Calculated properties

Ca<sub>2</sub>RhC<sub>2</sub> [P-3m1] / r²SCAN / field gradient Vzz (C) -4.38 ×10²¹ V/m² / field gradient's asymmetry (C) 0.00
V6CrSn [Pm-3] / r²SCAN / states at Fermi level with spin-orbit coupling 0.48 per eV per atom
AgAu<sub>5</sub>Zn<sub>6</sub> [Cmmm] / r²SCAN / interband ε2 (3 eV) 9.7 / interband ε2 (5 eV) 3.4
Na<sub>3</sub>IrO<sub>4</sub> [Cmmm], at T = 600 K / r²SCAN / median free path (heat carriers) 6.4 nm / median speed (heat carriers) 2.9 km/s / median lifetime (heat carriers) 2.3 ps
DyCd2 [P6/mmm] / r²SCAN / phonon-limited resistivity at 300 K 29.0 μΩ cm
Mg<sub>2</sub>SiTe<sub>2</sub>Se<sub>2</sub> [Fmm2] / HLE16 / hole mass (harmonic mean over directions) 1.354 m_e
BaSr<sub>2</sub>As<sub>2</sub> [P-3m1] / r²SCAN / lowest optical phonon at the zone centre (negative if imaginary) 66.76 cm⁻¹
AuSiP [R3m] / HSE06 / theoretical band gap 1.39 eV
delafossite PdCoO2 [R-3m] / SG4 / volume 10.1 Å³ per atom
MgS [P4<sub>2</sub>/mnm] / r²SCAN / electron effective mass 0.30 electron masses
CsCu<sub>5</sub>Se<sub>3</sub> [Pmma] / r²SCAN / field gradient Vzz (Cs) 8.55 ×10²¹ V/m² / field gradient's asymmetry (Cs) 0.46 / quadrupole coupling size (Cs) 0.709 MHz / highest NQR line (Cs) 0.149 MHz
MgCoF6 [R-3] / r2SCAN+U / shear modulus 38.8 GPa / Young's modulus 88.4 GPa / Poisson ratio 0.14 / density 3.66 g/cm³ / hydrostatic bulk modulus 36.8 GPa / universal anisotropy index 2.5
CrSiTe<sub>3</sub> [R-3] / r²SCAN / barrier to sliding 0.64 meV/Å² / barrier to sliding, at the harder gap if there are two 0.64 meV/Å²
ZnTiV(PO<sub>4</sub>)<sub>3</sub> [Cc] / r2SCAN+U / electron mass (at 5° from c) 21 m_e / electron mass (at 5° from the normal to the bc plane) 40 m_e
non-crystalline Ta<sub>0.9</sub>Lu<sub>0.1</sub>O<sub>2.4</sub> / r²SCAN (remark: a learned potential made the glass) / static dielectric constant 19.998
TiMo<sub>2</sub>Se<sub>4</sub>S<sub>2</sub> [P3m1] / r2SCAN+rVV10 / electrons per atom (filled shells, Ti 3d) 2.7 / electrons per atom (filled shells, Mo 4d) 5.2 / band centre from the Fermi level (filled shells, Mo 4d) -2.82 eV / electrons per atom (filled shells, Se 4p) 4.2 / band centre from the Fermi level (filled shells, Se 4p) -3.32 eV / electrons per atom (filled shells, S 3p) 4.5
α-LaS2 [P21/c] / r²SCAN / mean phonon frequency (La) 111 cm-1 / mean phonon frequency (S) 223 cm-1
BaAg<sub>5</sub>Se<sub>4</sub> [Immm] / r2SCAN+rVV10 / elastic constant (C44) 8.7 GPa / elastic constant (C55) 10.7 GPa / elastic constant (C66) 22.0 GPa
Mn<sub>6</sub>SSe<sub>2</sub>Te<sub>3</sub> [Pm] / HISS (remark: not the ground state) / magnetic moment 2.50 μB per atom
Y<sub>2</sub>CoAl<sub>4</sub>Ge<sub>2</sub> [I4/mmm] / r²SCAN / volume 18.3 Å³ per atom
Mn<sub>2</sub>Fe<sub>4</sub>CoNi<sub>5</sub> [Pmm2], +0.5% axial strain in the [010] direction / PBEsol / volume 10.6 Å³ per atom
YbBr<sub>2</sub> (010) surface [Pbcn], d<sub>slab</sub> = 8.1 Å / HSE12s / theoretical smallest direct gap 4.033 eV
KCuPuBr<sub>6</sub> [C2/c] / r2SCAN+U+rVV10 / site moments (Cu) -0.19 μB / site moments (Pu) 4.27 μB
Ti<sub>2</sub>Pd<sub>3</sub>Au<sub>3</sub> [R32] / r²SCAN / states at the Fermi level per eV per atom of its element (Ti 3d) 0.90 / states at the Fermi level per eV per atom of its element (Pd 4d) 0.16 / states at the Fermi level per eV per atom of its element (Au 5d) 0.070